## orthorhombic V₂C
r2SCAN results
formation energy from the elements: -0.6 eV per atom
experiment: V2C (phase not stated): formation enthalpy -146 kJ/mol (298 K)

## Ir₆WNb (space group P-6m2), 1 + 1 superlattice
MACE-MPA-0 (machine-learned potential) results
formation energy from the elements: -0.4 eV per atom

## CrPdSe₃ (space group P2/m)
HSE06+D3 results
formation energy from the elements: -0.6 eV per atom

## TlAgCsFrCl₆ (space group F-43m)
r2SCAN+rVV10+SOC results
formation energy from the elements: -1.5 eV per atom

## ZnPt₃Si₅ (space group C2/c)
r2SCAN results
formation energy from the elements: -0.5 eV per atom

## GdCsSiS₄ (space group P2₁2₁2₁)
r2SCAN results
formation energy from the elements: -1.7 eV per atom

## AlPd₁₂Zr₃ (space group P4/mmm)
r2SCAN results
formation energy from the elements: -0.8 eV per atom

## NiZrGe (space group P4/nmm)
PBEsol results
formation energy from the elements: -0.8 eV per atom